1. trigonal Hf<sub>3</sub>ZrAsN<sub>4</sub>Te [P-3m1]: r2SCAN unit cell volume 316.4 Å³, number of formula units Z 2
2. tetragonal Ca<sub>4</sub>TlPb<sub>3</sub> [P4/mmm]: r2SCAN unit cell volume (8 atoms) 237.7 Å³
3. orthorhombic Rb<sub>2</sub>NaAgTiSe<sub>4</sub> [C222]: optB88-vdW unit cell volume 564.0 Å³, number of atoms in the cell 18
4. Rb2ErCl5 [Pnma]: r2SCAN+rVV10 unit cell volume 964.5 Å³, number of formula units Z 4, volume per atom 30.14 Å³
5. orthorhombic Rb<sub>2</sub>SrCdP<sub>2</sub> [Pmc2<sub>1</sub>]: r2SCAN+rVV10 unit cell volume 338.2 Å³, number of formula units Z 2
6. hexagonal CsAu<sub>3</sub>Si<sub>2</sub> [P6/mmm]: r2SCAN unit cell volume (Z = 1) 135.0 Å³
7. orthorhombic LuNiSi [Pnma]: r2SCAN unit cell volume 190.8 Å³, number of atoms in the cell 12
8. orthorhombic HfScGaAl [Imma]: MACE-MPA-0 (machine-learned potential) unit cell volume (16 atoms) 298.3 Å³, volume per atom 18.64 Å³
9. orthorhombic Al<sub>4</sub>Sb<sub>3</sub>Bi [Pmm2]: PET-MAD-S 1.6 (machine-learned potential) unit cell volume (8 atoms) 241.6 Å³
10. cubic aluminum vanadate [F-43m]: PET-OMAD-S (machine-learned potential) unit cell volume 505.8 Å³, number of atoms in the cell 24
11. rhombohedral Co<sub>3</sub>V<sub>3</sub>S<sub>8</sub> [R-3m]: r2SCAN unit cell volume (hexagonal axes) 707.3 Å³, number of atoms in the cell 42, volume per atom 16.84 Å³
12. monoclinic CsRbAl<sub>2</sub>S<sub>4</sub> [C2]: MS0 unit cell volume (16 atoms) 490.7 Å³, volume per atom 30.67 Å³